Calculated properties

Compound	Symmetry	System	Functional	Remark	Result
Sc2NiGa2	#38	-	r2SCAN meta-GGA	-	C11 112 GPa; C12 65.4 GPa; C13 55.2 GPa; C22 180 GPa; C23 69.7 GPa; C33 198 GPa
hexagonal WS2(0001)/rhombohedral double perovskite Ba2BiSbO6(0001) interface	-	-	r²SCAN+rVV10	-	work of separation (WoS) 0.276 J m-2; shortest distance across the interface 3.19 Å; potential step due to the interface dipole 0.586 eV
Sr2PtIn6	#164	-	r2SCAN meta-GGA	-	calculated band gap 0.00 eV
Sr2InNbO6	P21/c	-	r²SCAN0	-	calculated band gap 6.57 eV
CsHgFe2Cl8	#5	-	r²SCAN+U+rVV10	-	Fe magnetic moment 3.71 Bohr magnetons
K3YAc2O6	#12	-	r²SCAN + SOC	-	valence-band spin splitting Δv 0.00 meV; coefficient α of the SOC-induced valence-band spin splitting 0.00 eV Å; conduction-band spin splitting 0.00 meV; conduction-band spin-splitting coefficient α 0.00 eV Å
CaGeSe2	#123	-	r²SCAN shifted to the HSE06 gap	-	RI at 589 nm (polarization ⊥ c) 4.95; index of refraction for c-polarized light (589 nm) 5.73
InGa2PAs2	#8	neutral P-on-As antisite (next to 3 Ga and 1 In), calculated in a cell of 36 atoms	HISS	-	calculated widest DOS gap near the Fermi level EF 1.577 eV; calculated energy separation between the highest filled and lowest empty states 1.577 eV
ZnPtF6	R-3	(0001) surface, ending in half a plane of Zn over 3 F, from the bulk band edges	r2SCAN meta-GGA	-	surface EA 6.93 eV
Ta4NbC5	I4/m	-	OFR2	doubtful: it includes the strain energy of another functional's geometry	formation enthalpy -0.71 eV/atom
Tl2Np2ZrSe6	#12	-	r²SCAN+rVV10	-	distance to the convex hull 27 meV per atom; cohesion energy 4.74 eV/atom; ρ 7.16 g/cm³; formation energy with SOC -1.335 eV/atom
NaBa3SbO6	R-3c	-	r²SCAN+rVV10	-	formation enthalpy -2.59 eV/atom
NpNi2Si2	#139	-	HSE06 hybrid DFT	-	magnetization M 0.04 Bohr magnetons per atom
Ag4HgGe2S7	#9	Tb-for-Hg substitution, growth conditions most conducive to defect formation	r²SCAN with HSE06 band edges	-	defect formation energy with EF halfway between the VBM and CBM 0.63 eV
Y6Pt5Cu	#71	-	r2SCAN meta-GGA	-	resistivity–mean free path product along the worst axis 14.1 ×10⁻¹⁶ Ω m²
KLiU2S5	#140	-	r2SCAN meta-GGA	-	K 3p orbital occupancy per atom 6.0; DOS-weighted average of E − E_VBM over occupied K 3p states -13.76 eV; U 6d orbital occupancy per atom 2.3; U 5f orbital occupancy per atom 2.8; DOS-weighted average of E − E_VBM over occupied U 5f states -0.83 eV; S 3p orbital occupancy per atom 4.6